Computed values

We ran r2SCAN on YRhIn [P-62m, No. 189] and found that its cell volume V is 190.2 Å³ and its number of formula units Z is 3.